Computed values

r2SCAN+rVV10 predicts that non-crystalline B₀.₄₇Al₀.₃₃Si₀.₂O₀.₇₂N₀.₅₉ (remark: a learned potential made the glass) has a longitudinal acoustic velocity of 7.67 km/s and a transverse sound velocity v_t of 4.35 km/s.